Calculated properties

Crystal & Space group & Method & Result \\
\hline
mercury manganese bromide (Hg$_2$MnBr$_6$) & No. 162 & r2SCAN+rVV10 & interlayer sliding barrier 1.23 meV/Å^2; interlayer sliding barrier (at the harder gap if there are two) 1.23 meV/Å^2 \\
2H-GaS & - & r2SCAN+rVV10 & interlayer sliding barrier 1.35 meV/Å^2; interlayer sliding barrier (at the harder gap if there are two) 1.35 meV/Å^2 \\
Ga$_8$Si$_{48}$Te$_7$ & No. 160 & r2SCAN+D4 & interlayer sliding barrier 1.16 meV/Å^2 \\
monoclinic VTe$_2$ & - & r2SCAN+rVV10 & interlayer sliding barrier 4.18 meV/Å^2; interlayer sliding barrier (at the harder gap if there are two) 4.18 meV/Å^2 \\
bismuth manganese telluride (Bi$_2$MnTe$_4$) & No. 166 & r2SCAN+rVV10 & interlayer sliding barrier 2.33 meV/Å^2 \\
Cr$_3$TeI$_7$ & No. 156 & r2SCAN+rVV10 & interlayer sliding barrier 1.65 meV/Å^2; interlayer sliding barrier (at the harder gap if there are two) 1.65 meV/Å^2 \\
iron vanadium telluride (FeVTe$_2$) & No. 53 & r2SCAN+rVV10 & interlayer sliding barrier 4.30 meV/Å^2; interlayer sliding barrier (at the harder gap if there are two) 4.30 meV/Å^2 \\
SiAs & No. 164 & r2SCAN+D4 & interlayer sliding barrier 1.84 meV/Å^2; interlayer sliding barrier (at the harder gap if there are two) 1.84 meV/Å^2 \\
AlSCl & No. 164 & optB86b-vdW & interlayer sliding barrier 0.80 meV/Å^2; interlayer sliding barrier (at the harder gap if there are two) 1.25 meV/Å^2 \\
tungsten sulfide (WS$_2$) & No. 190 & r2SCAN+D4 & interlayer sliding barrier 0.09 meV/Å^2; interlayer sliding barrier (at the harder gap if there are two) 0.09 meV/Å^2 \\
CrPSe4 & C2/m & r2SCAN+rVV10 & interlayer sliding barrier 4.54 meV/Å^2; interlayer sliding barrier (at the harder gap if there are two) 4.54 meV/Å^2 \\
YTe3 & Cmcm & r2SCAN+rVV10 & interlayer sliding barrier 4.05 meV/Å^2 \\